First-principles data

At the PBEsol level, zinc-blende GaSb in F-43m shows a unit cell volume (Z = 4) of 228.3 Å³ and a volume per atom of 28.54 Å³.

At the r²SCAN level, Rh3Sn4 in #62 shows a unit cell volume (28 atoms) of 544.6 Å³.

According to r²SCAN, Hf4Ru5Ga in #123 has a unit cell volume (Z = 1) of 162.0 Å³ and a volume per atom of 16.20 Å³.

At the MACE-MPA-0 (machine-learned potential) level, LiGaAsI in #160 shows a unit cell volume (hexagonal axes, 12 atoms) of 331.5 Å³.